Simulation summary

Crystal & Symmetry & Theory & E_hull [meV atom⁻¹] & Cohesive energy (E_coh) [eV/atom] & Electronic DOS g(EF) [per eV per atom] & Unenhanced Sommerfeld coefficient γ [mJ/(mol K²)] & Density ρ [g/cm3] \\
\hline
TiMo3Fe8 & P3m1 & r²SCAN & 130 & 4.84 & 0.71 & 19.9 & 8.26 \\